First-principles data

[DFT-r2SCAN] HfBa3F10 (#63), T = 300 K: lattice thermal conductivity κ_L = 0.91 W/m·K, κ_L (isotopically pure) = 0.91 W/m·K, κ_L at 100 nm grain size = 0.86 W/m·K, phononic thermal diffusivity = 0.39 mm²/s, heat capacity at constant volume (C_v) = 2.32 MJ/(m³ K), heat-capacity-weighted anharmonic linewidth-to-frequency ratio in percent = 6.8
[DFT-r2SCAN] PrEr3S6 (P21/m), at 600 K: lattice thermal conductivity κ_L = 1.8 W/m·K, κ_L (isotopically pure) = 1.8 W/m·K, κ_L at 100 nm grain size = 1.4 W/m·K, phononic thermal diffusivity = 1.1 mm²/s, heat capacity at constant volume (C_v) = 1.74 MJ/(m³ K), heat-capacity-weighted anharmonic linewidth-to-frequency ratio in percent = 3.6
[r2SCAN+rVV10] beta-HfNCl, T = 300 K: lattice thermal conductivity κ_L = 13 W/m·K, κ_L (isotopically pure) = 13 W/m·K, κ_L at 100 nm grain size = 8.1 W/m·K, phononic thermal diffusivity = 6.4 mm²/s, heat capacity at constant volume (C_v) = 1.97 MJ/(m³ K), heat-capacity-weighted anharmonic linewidth-to-frequency ratio in percent = 0.84
[r2SCAN+U] MnYGeO5 (#2), T = 300 K: lattice thermal conductivity (κ_l) along [100] = 3.5 W/m·K, lattice contribution to the b-axis thermal conductivity = 4.3 W/m·K, lattice thermal conductivity κ_l in the c direction = 3.9 W/m·K